Calculated properties

We ran r2SCAN+rVV10 on BiZrMg (P4/nmm) and found that its conventional cell volume is 142.0 Å³ and its number of atoms in the cell is 6.
When W₅Ta₄ (P-3m1) is calculated with DFT (r2SCAN), the conventional cell volume is 150.4 Å³ and the number of atoms in the cell is 9.
We ran hybrid DFT (HSE06) on Ni₅O₈ (C2/m) (remark: not the ground state) and found that its conventional cell volume is 245.3 Å³ and its number of formula units Z is 2.
We ran GFN1-xTB (tight binding) on Ga₄P₂AsSb (Cm) and found that its conventional cell volume is 388.9 Å³ and its number of formula units Z is 2.